Formula & Symmetry & Case & Theory & Result \\
\hline
Ta$_{5}$Nb$_{3}$AlGaGe$_{2}$ & P1 & - & PBEsol & near-Fermi-level density of states (DOS, window half-width ≈ 0.4 eV) 0.639 states/eV per atom; G$_{H}$ 115.2 GPa; modulus of elasticity (Hill average) 289.7 GPa; highest zone-center phonon frequency of the computed cell 414.8 cm-1; alloy formation enthalpy from the P422 parent compounds Ta$_{8}$AlGaGe$_{2}$ and Nb$_{8}$AlGaGe$_{2}$ -1.617 meV atom⁻¹; Poisson's ratio (Voigt–Reuss–Hill average) 0.257 \\
GeP$_{7}$ & P2$_{1}$/c & hole carriers & HSE06 + spin-orbit coupling & largest ratio of power factor to scattering time at 300 K 4.1 ×10¹⁰ W/(m K² s); largest ratio of power factor to scattering time at 600 K 11 ×10¹⁰ W/(m K² s); largest ratio of power factor to scattering time at 900 K 19 ×10¹⁰ W/(m K² s) \\